First-principles data

With r²SCAN, we obtain for HfP₂S₆ (Fdd2) a mean atomic volume of 27.7 A^3/atom.

Calculations on Ti₄BBi₂ (I4/mcm) with r²SCAN yield a ΔEf of -0.42 eV atom⁻¹.

Calculations on V₂Fe₅ (I4/mmm) with HSE yield a computed band gap of 0.00 eV.

Calculations on Ti₆Fe₅Ir (Immm) with r2SCAN + spin-orbit coupling yield an Ir orbital moment for magnetization along the c axis of 0.023 μ_B.

Calculations on germanium incorporated on the antimony sublattice in antimonselite (antimony selenide) (site 4c at 0.36 0.25 0.96) with HSE yield a (−1/+1) CTL above the VBM of 0.52 eV and a (−1/+1) CTL below the CBM of 0.93 eV.

Calculations on HfO₂(001) (Pbca) on a Sc₂O₃(100) (Ia-3) substrate with r2SCAN+rVV10 with HSE06 band edges yield a VBM of HfO₂ relative to Sc₂O₃ of -0.70 eV and a CBM of HfO₂ relative to Sc₂O₃ of -0.37 eV.

Calculations on HfZr₂Rh₃ (Cmcm) with r2SCAN+rVV10 yield a magnetic moment of 0.00 μB/atom.

With r²SCAN, we obtain for ScMgRhPd (F-43m) an imaginary part of the interband dielectric function at 0.5 eV of 86, an imaginary part of the interband dielectric function at 0.75 eV of 36, an imaginary part of the interband dielectric function at 1 eV of 25, an imaginary part of the interband dielectric function at 1.25 eV of 32, an imaginary part of the interband dielectric function at 1.5 eV of 21 and an imaginary part of the interband dielectric function at 2 eV of 11.

Calculations on AgInBi (R3m) (on the lattice of AgInSb) with LDA yield a DOS within ~0.2 eV of EF of 0.368 states/eV per atom and an avg. Fermi velocity vF of 10.57 10⁵ m/s.

With r²SCAN, we obtain for Na₂Li₂CeO₄ (C2/m) a computed band gap of 2.60 eV.

With r2SCAN+rVV10, we obtain for Ba₂YS₃ (C2/m) a mean atomic volume of 27.7 A^3/atom.

With r2SCAN+rVV10, we obtain for CsGdZnSe₃ (Cmcm) an rms vibrational amplitude of cesium along a single axis at T = 298 K of 0.150 Å, an rms vibrational amplitude of gadolinium along a single axis at T = 298 K of 0.102 Å, an rms vibrational amplitude of zinc along a single axis at T = 298 K of 0.118 Å and an rms vibrational amplitude of selenium along a single axis at T = 298 K of 0.105 Å.

With PBE0, we obtain for Sm₂Ti₂O₅S₂ (I4/mmm) (on the r2SCAN structure) (remark: 4f levels left out) a computed direct gap Eg^dir of 2.68 eV. In the lab, Sm2Ti2O5S2 (I4/mmm) shows a band gap of 2.0 eV (approximate value).

Calculations on Nb₁₄WIr (Cmmm) with r²SCAN yield an average Bader volume of Nb of 17.0 Å³, an average Bader volume of W of 20.1 Å³ and an average Bader volume of Ir of 22.8 Å³.

With r2SCAN+rVV10, we obtain for SrCaMgP₂ (Cmc2₁) an incompressibility of 50 GPa.

Calculations on ordered Hf₀.₅Ti₀.₅Al (P4/mmm) with r²SCAN yield a distance between the nearest titanium and aluminum atoms of 2.84 Å and a minimum Hf–Hf interatomic distance of 2.91 Å.

Calculations on fluorine incorporated on the tellurium sublattice in Mg₃Te₂Se (Cc) (site 4a at 0.39 0.08 0.14) with r2SCAN+rVV10 with HSE06 band edges yield a ZPL position for hole capture by a center of charge 0 of 2.39 eV, a structural relaxation energy after a defect of charge 0 captures a hole of 1.13 eV, a mean phonon energy ħω for hole capture at q = 0 of 22 meV, a lower-bound estimate of the Huang–Rhys parameter S for hole trapping in charge state 0 of 52.5, a classical activation energy for non-radiative capture of a hole by the defect with charge 0 of 0.35 eV and a peak emission energy Eem for hole capture at charge 0 (if radiative) of 1.25 eV.

Calculations on chalcopyrite ZnSiP2 (I-42d) with r²SCAN yield an optical dielectric constant calculated with r2SCAN of 9.49. Experimentally, it has an electronic permittivity of 9.26 (in the basal plane, 300 K, infrared reflectivity).

Calculations on MgGaAlTe3Se (P1) (at 300 K) with r2SCAN+rVV10 yield a lattice thermal conductivity along the a axis within a single 100 nm grain of 2.6 W/(m K), a single-grain lattice thermal conductivity κl (b axis, 100 nm grain) of 2.6 W/(m K) and a single-grain lattice thermal conductivity κl (c axis, 100 nm grain) of 3.2 W/(m K).

Calculations on La2Cu7Al (P-4m2) with r²SCAN yield an imaginary part of the interband dielectric function at 3 eV of 9.5 and an imaginary part of the interband dielectric function at 5 eV of 5.3.

With GGA-PBEsol, we obtain for chalcopyrite ZnSnP2 (I-42d) a computed minimum direct energy gap of 0.811 eV. When it is measured, the band gap is 1.6 eV (chalcopyrite, direct, approximate value).

With r²SCAN, we obtain for the Ti₉O₂N₄ (01-13) surface (P-3c1) a surface energy σ of 2.31 J/m2.

With r2SCAN+rVV10 with HSE06 band edges, we obtain for Y₂O₃(110) (Ia-3) on a GeTe(11-20) (R3m) substrate a VBM of Y₂O₃ relative to GeTe of -3.34 eV and a CBM of Y₂O₃ relative to GeTe of 1.63 eV.

With r²SCAN, we obtain for LaFe₂GeSi (I4mm) a distance between the nearest iron and silicon atoms of 2.42 Å, a distance between the nearest iron and germanium atoms of 2.50 Å and a distance between the nearest lanthanum and germanium atoms of 3.15 Å.

With r²SCAN, we obtain for ZrSi₃C₄ (P-4m2) a lowest zone-center optical phonon frequency (negative if imaginary) of 135.4 1/cm.

Calculations on the interface between Os(0001) and diamond-type C(110) with r2SCAN+rVV10 (remark: this method failed its lab check) yield a work of separation of 5.16 J/m2, an interfacial work of adhesion (bounded above by 2γ of the metal) of 5.16 J/m2 and an equilibrium contact angle of 65 °.

With r²SCAN, we obtain for Ti8FeAg3 (P4/mmm) a Ti 3d projected DOS at the Fermi level (states/eV per Ti atom) of 0.55, a Fe 3d projected DOS at the Fermi level (states/eV per Fe atom) of 0.31 and an Ag 4d projected DOS at the Fermi level (states/eV per Ag atom) of 0.038.

Calculations on GaSF (Pmn21) with r2SCAN+rVV10 yield an a-axis electron effective mass of 0.26 mₑ, a conduction-band effective mass along c of 0.48 mₑ and an effective electron mass in the b direction of 0.68 mₑ.

Calculations on SrAl2Ge2 (Pnma) with r²SCAN yield a Sr 4d projected DOS at the Fermi level (states/eV per Sr atom) of 0.023, an Al 3p projected DOS at the Fermi level (states/eV per Al atom) of 0.010, a Ge 4s projected DOS at the Fermi level (states/eV per Ge atom) of 0.003 and a Ge 4p projected DOS at the Fermi level (states/eV per Ge atom) of 0.065.

With r²SCAN, we obtain for La₃Gd₅O₁₂ (I2₁2₁2₁) an average on-site force constant of La of 209 N/m, an average on-site force constant of Gd of 224 N/m and an average on-site force constant of O of 133 N/m.

Calculations on CrOF (P21/m) with r2SCAN+U yield an effective electron mass in the b direction of 5.3 mₑ.

Calculations on HfZrN2I2 (Pmm2) with r2SCAN+rVV10 yield a mean atomic volume of 24.0 A^3/atom.